Formula	Symmetry	Method	Result
monoclinic ordered Sn0.25Ge0.75	Cm, no. 8	PBEsol	volume of the unit cell (8 atoms) 206.1 Å³
cubic Ru-Rh-Al compound Ru3RhAl4	Im-3m, no. 229	rVV10	unit cell volume 219.6 Å³; number of atoms in the cell 16; volume per atom 13.72 Å³
monoclinic tantalum molybdenum oxide (Ta12MoO33)	C2, no. 5	HSE06	unit cell volume 1268 Å³; number of formula units Z 2
monoclinic strontium thulium tantalum oxide (Sr2TmTaO6)	P21/c, no. 14	r2SCAN	unit-cell volume (Z = 2) 276.4 Å³
CaScIrPt	Amm2	PBEsol	volume of the unit cell 151.2 Å³; number of formula units Z 2
alpha-GaPO4	P3121, no. 152	r2SCAN	volume of the conventional unit cell 230.9 Å³; number of atoms in the cell 18
tetragonal ordered Zr0.5Ti0.5PdSn	P-4m2, no. 115	PBE	cell volume (6 atoms) 125.4 Å³; volume per atom 20.90 Å³
InBSb2	P-4m2	PBEsol	unit cell volume (8 atoms) 202.3 Å³
monoclinic Pb6Se3S2	C2/m, no. 12	MS-B86bl	unit cell volume (22 atoms) 653.7 Å³
monoclinic AlInB2N4	Cm, no. 8	LDA	volume of the conventional unit cell 157.6 Å³; number of formula units Z 2
rhombohedral Cr2SiOSe4	R3m, no. 160	r2SCAN+rVV10	unit cell volume (hexagonal axes, Z = 30) 5028 Å³
3C-Ag	-	RPBE	cell volume 74.47 Å³; number of atoms in the cell 4
BaBiCuTe3	Cmcm	vdW-DF3-opt1	unit cell volume (Z = 4) 744.6 Å³
SrPdRuGe2	I-4m2	MACE-MPA-0 (machine-learned potential)	cell volume 199.1 Å³; number of formula units Z 2; volume per atom 19.91 Å³
RbZn4As3	P4/mmm	r2SCAN	unit cell volume 179.4 Å³; number of formula units Z 1
Al2Cu	Immm	PBEsol	conventional cell volume (6 atoms) 85.29 Å³
CaBr3	P-1	PBEsol	unit cell volume (8 atoms) 256.7 Å³
orthorhombic Ta-Nb-W compound TaNb2W2	Cmcm, no. 63	r2SCAN	unit cell volume (Z = 4) 340.6 Å³
scheelite-type SrWO4	-	PBEsol	unit cell volume 345.8 Å³; number of formula units Z 4
vacancy-ordered double perovskite Rb2SeBr6	Fm-3m	LDA	cell volume 1078 Å³; number of formula units Z 4
monoclinic zinc platinum bismuth oxide (ZnPtBi2O8)	P2/m, no. 10	PET-OMat-S (machine-learned potential)	conventional cell volume (12 atoms) 155.4 Å³
monoclinic InGaSe2Te	Cm, no. 8	PET-OMat-S+D3(BJ) (machine-learned potential)	cell volume V (20 atoms) 545.8 Å³; volume per atom 27.29 Å³
tetragonal calcium palladium germanide (CaPd2Ge2)	I4/mmm, no. 139	PBEsol	unit cell volume (10 atoms) 183.7 Å³
orthorhombic barium titanium oxide (BaTi2O5)	Pmmn, no. 59	PET-MAD-S 1.6 (machine-learned potential)	unit cell volume 240.6 Å³; number of formula units Z 2